DFT results

| Formula | Space group | Functional | Result |
|---|---|---|---|
| YInWO6 (yttrium indium tungsten oxide) | P4_2nm, #102 | DFT-r2SCAN | electron DOS effective mass 2.3 m0; effective conduction band density of states (300 K) 8.8e+19 cm^-3; energy of the next conduction band above the lowest one 0.40 eV; hole effective mass 2.5 m0; valence-band density-of-states effective mass 2.4 m0; effective density of states in the valence band at 300 K 9.6e+19 cm^-3 |
| Ba2SrO3 (barium strontium oxide) | Fddd, #70 | DFT-r2SCAN | electron DOS effective mass 1.2 m0; effective conduction band density of states (300 K) 3.3e+19 cm^-3; energy of the next conduction band above the lowest one 0.00 eV; hole effective mass 1.1 m0; valence-band density-of-states effective mass 6.1 m0; effective density of states in the valence band at 300 K 3.8e+20 cm^-3 |
| Na2OsF6 (sodium osmium fluoride) | P-31m, #162 | DFT-r2SCAN | electron DOS effective mass 30 m0; effective conduction band density of states (300 K) 4.2e+21 cm^-3; splitting between the lowest CB and the next like-spin CB 0.00 eV; valence-band density-of-states effective mass 27 m0; effective density of states in the valence band at 300 K 3.4e+21 cm^-3; separation of the two highest valence bands in the VBM spin channel 0.60 eV |
| C2S7Cl6 | P-1 | r2SCAN+rVV10 | electron DOS effective mass 4.3 m0; effective conduction band density of states (300 K) 2.2e+20 cm^-3; energy of the next conduction band above the lowest one 0.13 eV; hole effective mass 5.7 m0; valence-band density-of-states effective mass 6.2 m0; effective density of states in the valence band at 300 K 3.9e+20 cm^-3 |
| K4B10O19H4 | C2/c, #15 | DFT-r2SCAN | electron DOS effective mass 0.62 m0; effective conduction band density of states (300 K) 1.2e+19 cm^-3; energy of the next conduction band above the lowest one 0.59 eV; hole effective mass 49 m0; valence-band density-of-states effective mass 17 m0; effective density of states in the valence band at 300 K 1.8e+21 cm^-3 |
| Na2SiN2 | Ibam | DFT-r2SCAN | electron DOS effective mass 0.39 m0; effective conduction band density of states (300 K) 6.1e+18 cm^-3; energy of the next conduction band above the lowest one 3.17 eV; hole effective mass 2.1 m0; valence-band density-of-states effective mass 5.3 m0; effective density of states in the valence band at 300 K 3e+20 cm^-3 |
| CePuO4 (cerium plutonium oxide) | R-3m, #166 | DFT-r2SCAN | electron DOS effective mass 7.7 m0; effective conduction band density of states (300 K) 5.4e+20 cm^-3; splitting between the lowest CB and the next like-spin CB 0.00 eV; E_CBM(opposite spin) − E_CBM 0.16 eV; hole effective mass 3.5 m0; valence-band density-of-states effective mass 3.7 m0 |
| Li6UO6 (lithium uranium oxide) | R-3m, #166 | DFT-r2SCAN | electron DOS effective mass 21 m0; effective conduction band density of states (300 K) 2.5e+21 cm^-3; energy of the next conduction band above the lowest one 0.74 eV; hole effective mass 3.2 m0; valence-band density-of-states effective mass 15 m0; effective density of states in the valence band at 300 K 1.4e+21 cm^-3 |